* In2LiRh (Fm-3m): r2SCAN ratio of absorption cross-section to particle volume for a small sphere suspended in water at wavelengths of 400 to 700 nm 21 μm²/μm³, ratio of absorption cross-section to particle volume for a small sphere suspended in water at wavelengths of 700 to 1350 nm 8.3 μm²/μm³
* Ba6Ge2HN (P21/c): r²SCAN+rVV10 shifted to the HSE06 gap calculated absorption onset relative to the band gap 0.11 eV, direct absorption edge (α = 10 μm⁻¹) 1.33 eV, direct optical absorption coefficient α at λ = 589 nm 54 per μm, η_max of an ideal 0.5 μm thick solar cell (direct transitions only) 26.7 %
* Al9IrSr (P63/mmc): r2SCAN ω_p 3.86 eV, rms band velocity at the Fermi level 5.54 ×10⁵ m/s, bulk resistivity × electron mean free path 20.6 ×10⁻¹⁶ Ω m², ω_p,min 3.76 eV, maximum plasma frequency 4.06 eV, resistivity scaling figure of merit ρλ for the best axis 18.3 ×10⁻¹⁶ Ω m²
* Sr2Cu2BiSb (P-4m2), on the lattice of Ca2Cu2BiSb: r2SCAN average nearest-neighbour interatomic distance 2.832 Å, ⟨d_NN⟩ (Sr site, 4-fold coordination) 2.845 Å
* Ag2Ba2F2STe (P4mm): r2SCAN K/μ 2.23, longitudinal acoustic velocity 3.65 km s⁻¹, sound velocity v_T (shear mode) 1.93 km s⁻¹, average speed of sound 2.16 km s⁻¹, θ_Debye 226 K, minimum lattice contribution to the thermal conductivity 0.52 W m-1 K-1
* Zr4PbGe (Imma): rSCAN density of electronic states g(E) within roughly 0.4 eV on either side of the Fermi level 0.734 states/eV per atom
* ZrPd12Bi3 (P4/mmm): r2SCAN interband imaginary permittivity ε″ at 0.5 eV 54, interband imaginary permittivity ε″ at 0.75 eV 46, interband imaginary permittivity ε″ at 1 eV 32, interband imaginary permittivity ε″ at 1.25 eV 33, interband imaginary permittivity ε″ at 1.5 eV 27, interband imaginary permittivity ε″ at 2 eV 33
* Al2MoO9Sr3 (P-3m1), at 600 kelvin: r2SCAN intragrain lattice thermal conductivity along a for a grain size of 100 nm 4.0 W m-1 K-1, single-grain lattice thermal conductivity κ_l (b axis, 100 nm grain) 4.0 W m-1 K-1, c-axis lattice thermal conductivity of a single 100 nm grain 3.9 W m-1 K-1